First-principles data

Compound & Symmetry & Method & Shear modulus [GPa] & Tensile modulus [GPa] \\
\hline
Al$_4$CuTi & I4/mmm & DFT-PBEsol & 71 & 177 \\
Al$_3$GaN$_4$ & Cm & DFT-r2SCAN & 127 & 317 \\